We ran DFT-r2SCAN on HfZr2Ag2N2 [R-3m] and found that its magnetic moment is 0.00 μB per formula unit.
When VO2 [P2_1/c] is calculated with r2SCANh, the magnetic moment is 1.00 μB per formula unit.
We ran r2SCAN+rVV10 on AgCdInPo3 [Cm] and found that its magnetic moment is 0.00 μB per formula unit.
When CaRhIn4 [Pmma] is calculated with DFT-r2SCAN, the magnetic moment is 0.00 μB per formula unit.
We ran DFT-r2SCAN on Sr4Mg3NiF16 [Cm] (remark: another spin order may be lower) and found that its magnetic moment is 2.02 μB per formula unit.
We ran DFT-r2SCAN on Zr36InGe17N18 [P-6m2] and found that its magnetic moment is 0.00 μB per formula unit.
We ran DFT-PBE on Fe2Ni3 [C2/m] and found that its magnetic moment is 7.07 μB per formula unit.
When TiBiS2 [P-6m2] is calculated with DFT-PBEsol, the magnetic moment is 0.19 μB per formula unit.
We ran RPBE on NiAg [P4/mmm] and found that its magnetic moment is 0.33 μB per formula unit.
We ran r2SCAN+U+rVV10 on Co(NO3)2·2H2O [P2_1/c] and found that its magnetic moment is 0.00 μB per formula unit.
We ran DFT-PBE on Co2PtPd [Pmmm] (remark: another spin order may be lower) and found that its magnetic moment is 4.51 μB per formula unit.
When CoPd2Ni4 [R3m] is calculated with optPBE-vdW (remark: another spin order may be lower), the magnetic moment is 4.74 μB per formula unit.